Computed values

Cs2NiF6 (Fm-3m) by DFT-r2SCAN -> unit-cell volume 699.2 Å³, number of atoms in the cell 36
As2TeSe6 (C2/m) by vdW-DF3-opt2 -> cell volume V (Z = 2) 431.3 Å³, volume per atom 23.96 Å³
Ru7C (P21) by DFT-r2SCAN -> unit-cell volume 204.6 Å³, number of atoms in the cell 16
Ag2MgGeO4 (I-4) by DFT-HSE06 -> conventional cell volume (Z = 2) 222.1 Å³, volume per atom 13.88 Å³
LiSbS (P4/nmm) by r2SCAN+rVV10 -> cell volume (6 atoms) 136.0 Å³
AgBi3 (P-3m1) by r2SCAN+rVV10 -> unit cell volume (Z = 18) 2220 Å³
BiMnO3 (P21/c) by r2SCAN+U -> conventional cell volume 243.6 Å³, number of formula units Z 4
AlN (P42/mnm) by vdW-DF-cx -> unit cell volume (Z = 4) 88.34 Å³, volume per atom 11.04 Å³
Cu3Ga (P63/mmc) by DFT-PBE -> unit cell volume 102.4 Å³, number of formula units Z 2, volume per atom 12.80 Å³
Na3(BF4)I2 (P-421m) by DFT-PBE -> unit cell volume (20 atoms) 445.8 Å³
LaGa2Ge2 (P-3m1) by DFT-HSE06 -> conventional cell volume 114.2 Å³, number of formula units Z 1
MnCuZn (P-3m1) by DFT-r2SCAN -> volume of the unit cell (Z = 2) 79.98 Å³